Calculated properties

PdCo2B (Cmcm); DFT-PBEsol; magnetic moment per atom: 0.57 μ_B/atom
MgCo (Fd-3m); DFT-r2SCAN; cobalt 3d occupation number per atom: 7.9; occupied Co 3d band center relative to the Fermi level: -2.60 eV
MnV2O4 (I41/a); r2SCAN+U; shortest V–O distance: 2.00 angstrom; shortest Mn–O distance: 2.04 angstrom
Pt3Te2 (R32); PBEsol + spin-orbit coupling; temperature coefficient of resistance (TCR) at 300 K: 0.35 % per K; ρ(77 K): 4.5 uOhm cm; electrical resistivity ρ at 300 K of a 8 nm wire oriented along the most favourable of the three axes: 51 uOhm cm; electronic mean free path λ at T = 300 K weighted by contribution to the current: 11 nm; τ_Drude (300 K): 18 fs; κel at 300 K from the Wiedemann–Franz relation: 32 W/mK
C8H12Cl2CuN6 (P21/c); r2SCAN+rVV10; convex hull distance ΔE_hull: 230 meV atom⁻¹; E_coh: 4.46 eV/atom; ρ: 1.77 g/cc
HfTaC (Pnma); DFT-r2SCAN; reflectivity for light of wavelength 450 nm: 43 %; reflectivity for light of wavelength 550 nm: 47 %; reflectivity for light of wavelength 633 nm: 48 %; reflectivity for light of wavelength 650 nm: 48 %
Y2Co2RhGe (C2/m); DFT-r2SCAN; atomic volume: 16.2 Å³ per atom
BeCuAgGeS4 (I-4); MACE-MPA-0 (machine-learned potential); Voigt–Reuss–Hill shear modulus: 25.46 GPa; aggregate Young's modulus Y (VRH): 68.07 GPa; elastic stiffness constant C11: 89.01 GPa; elastic stiffness constant C12: 58.55 GPa; elastic stiffness constant C13: 58.09 GPa; elastic stiffness constant C33: 98.46 GPa
K2Cr2GeSe6 (C2/m); r2SCAN+rVV10; magnetic moment per atom: 0.00 μ_B/atom
TaRu3B (Pm-3m); r2SCAN, with independent particles; 365 nm k value of the film: 3.99; film refractive index at 365 nm: 3.35
niobium diarsenide (10-1) [C2/m]/cadmium selenide (100) [F-43m] contact; r2SCAN+rVV10 with HSE06 band edges (remark: this method failed a lab check: a barrier's change between two metals on one substrate); n-type Schottky barrier height: 0.15 eV; p-type Schottky barrier height: 1.24 eV
Sc6RuTe2 (P-62m); PBEsol+DMFT at 600 K with a fixed double counting; spectral weight on magnetic ions normalised to the total at the poorer edge of the DMFT energy gap, assigned 0 if there is no gap or a broad band sets it: 0.00 %
Ca2CoF6 (P21/c); DFT-HSE06; calculated minimum direct band gap: 5.06 eV
OsSe2Cl12 (Fdd2); r2SCAN+rVV10; spacing between the uppermost valence band and the next one of like spin: 0.35 eV
Y2CoRhGa (Imm2); DFT-r2SCAN (remark: metallic, and in good metals electrons carry most of the heat); B/G: 2.78; longitudinal elastic wave velocity (vl): 4.63 km s⁻¹; transverse sound velocity: 2.28 km s⁻¹; vm: 2.56 km s⁻¹; Debye temperature TD: 285 K; glass limit of κ_lat: 0.71 W/mK
Y2MnRu5B2 (P4/mbm); DFT-r2SCAN; formation enthalpy: -0.40 eV/atom